{"compound": "CoF6Na2Ni", "space_group": "P21/c", "method": "r2SCAN+U", "magnetic polarization J [T]": 0.10}
{"compound": "Ba4SeTe3", "space_group": "Cmmm", "method": "DFT (r2SCAN)", "directionally averaged hole effective mass (harmonic mean) [mₑ]": 0.457, "arithmetic mean of the Voigt and Reuss shear moduli [GPa]": 18.98, "Hill-averaged Young's modulus [GPa]": 47.63, "Poisson's ratio from the Hill-averaged bulk and shear moduli": 0.255, "speed of sound (longitudinal, polycrystalline) [km/s]": 3.405, "transverse sound velocity v_t of the polycrystalline aggregate [km/s]": 1.953}
{"compound": "Cd5STe4", "space_group": "I-4m2", "system": "neutral Te vacancy (site 2 of 2), 30-atom cell, from the pure elements", "method": "DFT (PBEsol)", "formation energy [eV]": 2.51}
{"compound": "Cs2Ag2PaTe4", "space_group": "C222", "method": "r2SCAN+rVV10", "effective electron mass in the a direction [mₑ]": 13}
{"compound": "tetragonal NiZn", "system": "free holes", "method": "r2SCAN + SOC", "remark": "The undoped crystal's own electrons and holes change the coefficient by 10 μV/K or more up to 10²¹ per cm³ at 300 K, up to 10²¹ at 600 K and up to 10²¹ at 900 K, and the second set's often at heavier doping and lower temperature too. Those values, of which some even have their sign reversed, hang on the overlap, and on giving electrons and holes the same relaxation time", "thermopower at 900 K for a doping level of 1e+18 cm⁻³ [uV/K]": -10, "thermopower at 900 K for a doping level of 1e+19 cm⁻³ [uV/K]": -10, "thermopower at 900 K for a doping level of 1e+20 cm⁻³ [uV/K]": -10, "thermopower at 900 K for a doping level of 1e+21 cm⁻³ [uV/K]": -10}
{"compound": "Sr3CrO6", "space_group": "Cmc21", "method": "DFT (r2SCAN)", "total (electronic + ionic) dielectric constant": 13.3}
{"compound": "C9H13N5O5", "space_group": "P21", "method": "r2SCAN+rVV10", "average net Bader charge per C atom [e]": 0.87, "average net Bader charge per H atom [e]": 0.26, "average net Bader charge per O atom [e]": -1.12, "average net Bader charge per N atom [e]": -1.12}
{"compound": "CdF6Tl2Zn", "space_group": "P4/mmm", "system": "under 2 GPa", "method": "PET-MAD-S 1.6 (machine-learned potential)", "volume [Å^3/atom]": 15.2}
{"compound": "antiperovskite Mg3NSb", "system": "under 6 GPa", "method": "DFT (PBEsol)", "lowest ω_opt(Γ) (< 0 if imaginary) [cm⁻¹]": 173.4, "average lattice thermal conductivity at 300 K [W m⁻¹ K⁻¹]": 11.11, "average lattice thermal conductivity of the isotopically pure crystal at 300 K [W m⁻¹ K⁻¹]": 11.50}
{"compound": "Al5Lu3O12 garnet", "system": "Lu_{i}", "method": "r2SCAN, against HSE06's band edges", "donor CTL below the CB minimum [eV]": 0.66, "defect acceptor level above the valence band edge [eV]": 5.98, "distance of the deepest charge transition level from the closer band edge [eV]": 2.23}
{"compound": "Mo3Se4S2", "space_group": "P3m1", "method": "hybrid DFT (HSE06)", "calculated smallest direct gap [eV]": 0.96, "bandgap calculated with spin–orbit coupling (SOC) [eV]": 0.84}
{"compound": "AlNb2Ru5Si2", "space_group": "P4/mbm", "method": "DFT (r2SCAN)", "Nb 4d partial density of states at the Fermi level per eV per Nb atom": 0.55, "Ru 4d partial density of states at the Fermi level per eV per Ru atom": 0.25, "Al 3p partial density of states at the Fermi level per eV per Al atom": 0.043, "Si 3p partial density of states at the Fermi level per eV per Si atom": 0.056}
{"compound": "Ba2NpO6Pb", "space_group": "C2/m", "method": "DFT (r2SCAN)", "m*_DOS (electrons) [mₑ]": 2.7, "conduction-band effective DOS at 300 K [per cm³]": 1.1e+20, "energy separation to the next conduction band of the same spin [eV]": 0.07, "valence-band hole effective mass [mₑ]": 4.0, "density of states effective mass of holes [mₑ]": 4.6, "effective DOS N_v (T = 300 K) [per cm³]": 2.5e+20}
{"compound": "C12H13N5O5", "space_group": "P21", "method": "r2SCAN+rVV10", "effective hole mass along a direction tilted 2° from the c axis [mₑ]": 4.9, "b-axis hole mass m_h,b [mₑ]": 17}
{"compound": "Ge2IrPd", "space_group": "Pmn21", "method": "DFT (r2SCAN)", "imaginary part of the dielectric constant due to interband transitions at 0.5 eV": 6.3, "imaginary part of the dielectric constant due to interband transitions at 0.75 eV": 9.8, "imaginary part of the dielectric constant due to interband transitions at 1 eV": 17, "imaginary part of the dielectric constant due to interband transitions at 1.25 eV": 21, "imaginary part of the dielectric constant due to interband transitions at 1.5 eV": 24, "imaginary part of the dielectric constant due to interband transitions at 2 eV": 18}
{"compound": "CaIn2La2", "space_group": "P4/mbm", "method": "DFT (r2SCAN)", "remark": "metallic, and in good metals electrons carry most of the heat", "bulk-to-shear modulus ratio": 2.02, "longitudinal acoustic velocity [km/s]": 3.68, "shear sound velocity [km/s]": 2.01, "average sound velocity [km/s]": 2.24, "θ_D [K]": 206, "minimum lattice thermal conductivity κ_min [W m⁻¹ K⁻¹]": 0.41}